We ran r2SCAN on Hf3GeAs2 (Immm) and found that its DOS at E_F is 0.40 per eV per atom. We ran r2SCAN on Sc₂TaN₃ (scandium tantalum nitride) (No. 62) and found that its color coordinate L* is 89, its CIELAB a* (+ red, − green) is -9, its CIELAB b* (+ yellow, − blue) is 59 and its metric chroma C*_ab is 60. When a (101̄0)-oriented surface of Th₅Bi₃ intermetallic (No. 193) is calculated with r²SCAN+rVV10, the workfunction is 3.69 eV. When Sc₁₂Cu₆Ga intermetallic (No. 204) is calculated with r2SCAN, the avg. Bader vol. (Sc) is 14.6 Å³, the avg. Bader vol. (Cu) is 25.2 Å³ and the avg. Bader vol. (Ga) is 38.7 Å³. We ran r²SCAN+rVV10 on K₂AcPuSe₄ (potassium actinium plutonium selenide) (No. 10) and found that its principal component of the electric field gradient at the actinium site is 11.6 ×10²¹ V/m² and its electric field gradient asymmetry η at the actinium nucleus is 0.45. When the (02-27) surface of Ba3Sc4O9 (R-3m) (ending in Ba (out of Ba3Sc4O9) over Ba2Sc4O9 (out of Ba3Sc4O9) and Ba3Sc4O9) is calculated with r2SCAN, the outward relaxation of surface Ba atoms relative to the slab center is -0.19 angstrom. We ran r2SCAN on Na₄Tl₃AgO₈ (sodium thallium silver oxide) (No. 12) and found that its average Na Bader charge is 0.87 e, its average Tl Bader charge is 1.50 e, its average Ag Bader charge is 1.14 e and its average O Bader charge is -1.14 e. When CaZnSSe (R3m) is calculated with r2SCAN (remark: doubtful: it includes the strain energy of another functional's geometry), the enthalpy of formation is -1.42 eV atom⁻¹. We ran HISS on AuRh (P-6m2) (on the lattice of IrRh) (remark: without LO-TO splitting) and found that its ω_max(Γ) is 283 cm⁻¹. When Sc5AlSb6 (R3) is calculated with MACE-MPA-0 (machine-learned potential), the softest optical mode frequency at q = 0 (negative if unstable) is 41.59 cm⁻¹. When SrLa₃Mn₄O₁₂ (strontium lanthanum manganese oxide) (No. 229) is calculated with r²SCAN+U, the log-log slope of magnetic moment versus volume is 0.33 and the bulk modulus (K) is 187 GPa. When Pt₂AgAu intermetallic (No. 10) is calculated with r2SCAN, the density of states within about 0.2 eV of the Fermi energy is 0.442 states/eV per atom and the mean Fermi velocity ⟨v_F⟩ is 6.928 10⁵ m/s. We ran r²SCAN+SOC on BaCl₈H₂Pd (No. 2) and found that its valence-band spin-splitting energy is 0.00 meV, its valence-band spin-splitting coefficient α is 0.00 eV Å, its conduction-electron spin splitting is 0.00 meV and its conduction-band spin-splitting coefficient α is 0.00 eV Å. We ran r2SCAN on V6WGe (Amm2) and found that its λ at the reflectance dip is 520 nm and its reflectivity at the dip wavelength is 51 %. We ran r²SCAN+rVV10 on Br₅Cs₂IPa (No. 107) and found that its magnitude of C_Q(I) is 118 MHz and its highest pure quadrupole resonance frequency of iodine is 35.4 MHz. We ran r2SCAN on AsBaCo₂P (No. 107) and found that its mass per unit volume is 6.40 g/cc, its E_compound − E_competing phases is 49 meV atom⁻¹, its cohesive energy (E_coh) is 4.29 eV atom⁻¹ and its density of states at the Fermi energy is 0.50 per eV per atom.